First-principles data

At the r²SCAN+rVV10 level, Au₂SeS in Cm shows an exfoliation energy of 26.4 meV/Å², an exfoliation energy of 148 meV/atom and a layer step in vacuum level of 0.42 eV.
At the r²SCAN+rVV10 level, the V₃Sn(111) [Pm3̄n]/CsICl₂(011̄2) [R3̄m] interface (remark: this method failed a lab check: work of separation) shows a work of separation of 2.21 J/m².